Calculated properties

Q: What does r2SCAN+rVV10 and r2SCAN give for orthorhombic Ba₂YInS₅ (space group Cmc2₁, orthorhombic)?
A: The frequency of the strongest Raman-active phonon is 341 1/cm, the percentage contribution of the strongest mode to the total integrated Raman intensity is 14, the absolute Raman scattering efficiency of the strongest line is 360 ×10⁻⁹ per cm per sr, the total Raman scattering efficiency is 2500 ×10⁻⁹ per cm per sr and the average electronic dielectric constant is 5.34.